Computed values

r2SCAN, with HSE06's ε∞ gives ZnMnSi2O6 [C2/c] a highest vibration at Γ, with the longitudinal shift of 1120 cm⁻¹ and a static birefringence of 0.422.

r2SCAN+U, with HSE06's ε∞ gives FeGeSbO6 [P42nm] a highest vibration at Γ, with the longitudinal shift of 797 cm⁻¹ and a largest principal refractive index of 2.18.